Compound  Space group  Method  Result
zinc-blende beryllium selenide  #216  r2SCAN  dE_g/dT due to thermal expansion at room temperature 0.04 meV/K; band gap shift due to zero-point lattice expansion 19 meV; band gap shift at room temperature due to zero-point and thermal lattice expansion 26 meV
lonsdaleite elemental silicon  -  r2SCAN  electron-phonon contribution to the band gap temperature coefficient at room temperature (fixed lattice) -0.20 meV/K; electron-phonon zero-point renormalization of the band gap (fixed lattice) -54 meV; constant-volume vibrational band-gap renormalisation at room temperature -89 meV